Computed values

compound, space group, method, spin splitting of the valence band [meV], coefficient α of the SOC-induced valence-band spin splitting [eV Å], SOC-induced conduction-band spin splitting [meV], linear spin-splitting coefficient of the conduction band [eV Å]
SnGeS2, P2_1/m, r2SCAN with spin–orbit coupling, 0.00, 0.00, 0.00, 0.00
CsRb2PaO4, C2/m, r2SCAN with spin–orbit coupling, 0.00, 0.00, 0.00, 0.00
LiSb3O8, P2_1/c, r2SCAN with spin–orbit coupling, 0.00, 0.00, 0.00, 0.00
Ag7TaS6, Cm, r2SCAN with spin–orbit coupling, 23, 0.14, 0.00, 0.06